First-principles data

With r2SCAN+SOC, we obtain for Mn2RhIr9 in P4/mmm a magnetic anisotropy constant of -10.5 MJ/m³ and a magnetic anisotropy energy of -5.5 meV per magnetic atom.